| compound | space group | system | theory | theoretical VBM–CBM gap [eV] |
|---|---|---|---|---|
| K2Ni3Se4 | Fddd | - | r2SCAN+rVV10 | 0.59 |
| BaNi2Ga | P63/mmc, hexagonal | - | DFT-PBEsol | 0.00 |
| Ti2NbMn3 | P4/mmm, tetragonal | -2.25% uniaxial strain along [001], other dimensions held | DFT-PBEsol | 0.00 |
| ZrTiPt2Si2 | R3m, rhombohedral | - | DFT-HSE06 | 1.83 |
| C12H10Cl2HgN2O4 | P-1, triclinic | -4.5% biaxial strain in the (001) plane | r2SCANh | 3.46 |
| Ba4SnO6 | R-3c, rhombohedral | - | G0W0 with spin-orbit coupling | 4.52 |
| Mg2SrWO6 | C2/m | - | DD-RSH-CAM+SOC | 6.01 |
| HgCd5S4Te2 | R3, rhombohedral | - | TASK | 1.32 |